First-principles data

Ag2B4O7 (P-1, no. 2) was studied in r²SCAN, where its average partial charge on silver by Bader partitioning equals 0.71 e, its average partial charge on boron by Bader partitioning equals 2.43 e and its average partial charge on oxygen by Bader partitioning equals -1.59 e. Within r²SCAN+U+rVV10, Na5CrBr8 (Cmmm, no. 65) is found to have an average partial charge on sodium by Bader partitioning of 0.87 e, an average partial charge on chromium by Bader partitioning of 1.51 e and an average partial charge on bromine by Bader partitioning of -0.73 e. Within r²SCAN, CaGe3 (R-3m) is found to have an average partial charge on calcium by Bader partitioning of 1.37 e and an average partial charge on germanium by Bader partitioning of -0.46 e. Ag8Au2Ga (C2/m, no. 12) was studied in r²SCAN, where its average partial charge on silver by Bader partitioning equals 0.04 e, its average partial charge on gold by Bader partitioning equals -0.31 e and its average partial charge on gallium by Bader partitioning equals 0.28 e.